DFT results

CaMg(AsO4)F [C2/c], Li on Mg's site by r2SCAN with HSE06 band edges (remark: further charges may be stable) => PL FWHM (300 K, electron capture, initial charge 0) 0.82 eV
Cs4K2BiP [P-6m2] by r2SCAN+rVV10 shifted to the HSE06 gap => refractive index perpendicular to the c axis at 589 nm 0.92, index of refraction along c at a wavelength of 589 nm 2.65
hexagonal AsNiPr [P6₃/mmc] by r2SCAN meta-GGA => bulk resistivity at room temperature 49.4 micro-ohm cm
BaAgCmTe3 [Cmcm] by r2SCAN+rVV10 => hole effective mass along [100] 0.51 m0, mh* (∥ c) 0.53 m0, b-axis hole mass mh,b 0.95 m0
orthorhombic GeSe₅SnSr₂ [Cmc2₁] by r2SCAN+rVV10 => DOS at the Fermi level 0.17 per eV per atom
monoclinic GeNaO₅P [C2/c] by r2SCAN meta-GGA => volume per atom 10.3 Å^3/atom
Ca6Pd2Ga [Immm] by r2SCAN meta-GGA => mean net atomic charge of Ca from Bader analysis 1.18 e, mean net atomic charge of Pd from Bader analysis -2.23 e, mean net atomic charge of Ga from Bader analysis -2.32 e
orthorhombic GeMnRh (112) [Pnma] by r2SCAN meta-GGA => work function φ 4.59 eV
monoclinic Bi₄CoMn₄Na [C2/m] by r2SCAN meta-GGA => G-modulus 18 GPa, Young modulus 47 GPa
monoclinic Ba₂SSe₃Zn₂ [Pm] by GGA-PBEsol => density ρ 4.232 g/cm^3, average nearest-neighbor distance 2.603 Å, unit-cell edge length a 7.073 Å, lattice parameter b 5.248 Å, c-axis lattice parameter 7.136 Å, lattice parameter β (conventional cell) 92.61 °
orthorhombic AgCa₃ [Cmcm] by r2SCAN meta-GGA (remark: metallic, and in good metals electrons carry most of the heat) => B/G ratio 2.80, longitudinal sound velocity 3.57 km/s, speed of sound (transverse waves) 1.76 km/s, average elastic wave velocity vm 1.97 km/s, T_Debye 181 K, glass limit of κ_lat 0.37 W/(m·K)
hexagonal O₈Pt₃Te [P6₃mc] by r2SCAN meta-GGA => bulk modulus B0 86 GPa
monoclinic BiBrMnS₂ [C2/m], for T = 300 K by r2SCAN meta-GGA => lattice heat conductivity 1.2 W/(m·K), lattice thermal conductivity κ_pure of isotopically pure material 1.2 W/(m·K), κph with boundary scattering for 100 nm grains 0.95 W/(m·K), phonon thermal diffusivity 0.73 mm²/s, ρc_v 1.65 MJ/(m³ K), heat-capacity-weighted anharmonic linewidth-to-frequency ratio in percent 5.3
tetragonal CoNi₂Ti [P4/mmm] by PBEsol+DMFT => largest local d moment surviving at long times in the paramagnet 0.306 μ_B, maximum short-time (τ = 0) d-shell moment 1.614 μ_B, quasiparticle mass enhancement 1/Z 1.556
monoclinic CoFeSi₂ (102) [P2₁] by r2SCAN meta-GGA => surface energy per unit area 2.19 J/m²
Rb3Ce2ThS6 [C2/m] by r2SCAN+rVV10 => mean Bader basin volume V_Bader of Rb 27.9 Å³, mean Bader basin volume V_Bader of Ce 21.5 Å³, mean Bader basin volume V_Bader of Th 21.7 Å³, mean Bader basin volume V_Bader of S 33.7 Å³
monoclinic AuBa₄Rh [C2/c] by r2SCAN+rVV10 => N_5d(EF) of Ba in states/(eV·Ba atom) 0.55, N_4d(EF) of Rh in states/(eV·Rh atom) 0.10, N_5d(EF) of Au in states/(eV·Au atom) 0.012
hexagonal CdOSeSr [P6₃mc], in the BaCdOSe lattice by HSE06 hybrid DFT => theoretical minimum direct energy gap 2.269 eV
Ni2In-type AlZr₂ by r2SCAN+rVV10 => volume per atom 20.4 Å^3/atom
interface between molybdenum and O-terminated diamond(110) by r2SCAN with HSE06 band edges (remark: this method failed its lab check) => n-type barrier height 3.25 eV, p-type barrier height 2.05 eV
Cs2NaBiCl6 [Fm-3m] by HSE06 hybrid DFT => theoretical lowest direct bandgap 4.87 eV
ZrFe2SiC [Cmcm], (110) surface by r2SCAN meta-GGA => work function φ 3.50 eV
orthorhombic Ni₅Sb [Cmme] by r2SCAN meta-GGA => N_3d(EF) of Ni in states/(eV·Ni atom) 1.20, N_5s(EF) of Sb in states/(eV·Sb atom) 0.055, N_5p(EF) of Sb in states/(eV·Sb atom) 0.25
cubic AuCaCdLa [F-43m], in the CaLaAuZn lattice by GGA-PBEsol => bulk modulus B0 74 GPa